DFT results

When orthorhombic sodium titanium oxide Na$_2$TiO$_3$ (Imm2, orthorhombic) is calculated with HSE06 hybrid DFT, the formation energy is -2.49 eV atom⁻¹. As measured, Na2TiO3 (phase not stated) has a formation enthalpy of -380 kcal/mol, or -2.746 eV/atom (298 K). When hexagonal thallium vanadium oxide Tl$_3$VO$_4$ (P6$_3$, hexagonal) is calculated with r2SCAN meta-GGA, the volume per atom is 21.5 Å³ per atom.